Computed values

r²SCAN + SOC gives ZnWO₄ [P2₁/c, no. 14] (remark: The undoped crystal's own electrons and holes change the coefficient by 10 μV/K or more up to 10¹⁸ per cm³ at 900 K, and the second set's often at heavier doping and lower temperature too. Those values hang on the gap, and on giving electrons and holes the same relaxation time. r2SCAN usually makes a gap too narrow. HSE06 gives these bands a gap of 2.03 eV) a conductivity-to-relaxation-time ratio (undoped, most conductive direction, 600 K) of 0.00023 ×10¹⁸ per Ω m s, a conductivity-to-relaxation-time ratio (undoped, most conductive direction, 900 K) of 0.015 ×10¹⁸ per Ω m s, an intrinsic conductivity per relaxation time σ/τ at 600 K along the second most conductive axis of 0.00014 ×10¹⁸ per Ω m s, an intrinsic conductivity per relaxation time σ/τ at 900 K along the second most conductive axis of 0.0088 ×10¹⁸ per Ω m s, a σ3/τ (undoped, 600 K) of 5.9e-05 ×10¹⁸ per Ω m s and a σ3/τ (undoped, 900 K) of 0.0036 ×10¹⁸ per Ω m s.
HSE06 + SOC predicts that Sc2OSe2 [C2/m] has a 900 K conductivity-to-relaxation-time ratio (undoped) of 4.2e-05 ×10¹⁸ per Ω m s.
r²SCAN + SOC predicts that K₂CuVS₄ [Fddd, no. 70] (remark: The undoped crystal's own electrons and holes change the coefficient by 10 μV/K or more up to 10¹⁸ per cm³ at 900 K, and the second set's often at heavier doping and lower temperature too. Those values hang on the gap, and on giving electrons and holes the same relaxation time. r2SCAN usually makes a gap too narrow. HSE06 gives these bands a gap of 2.29 eV) has an undoped electrical conductivity over relaxation time along the a axis at 900 K of 0.0045 ×10¹⁸ per Ω m s, an undoped conductivity σ along lattice vector b divided by scattering time τ at 900 K of 0.0013 ×10¹⁸ per Ω m s and an undoped electrical conductivity over relaxation time along the c axis at 900 K of 0.00021 ×10¹⁸ per Ω m s.
r²SCAN + SOC gives PdGeO₄ [C2/m, no. 12] a conductivity-to-relaxation-time ratio (undoped, most conductive direction, 900 K) of 0.00040 ×10¹⁸ per Ω m s, an intrinsic conductivity per relaxation time σ/τ at 900 K along the second most conductive axis of 0.00015 ×10¹⁸ per Ω m s and a σ3/τ (undoped, 900 K) of 4.1e-05 ×10¹⁸ per Ω m s.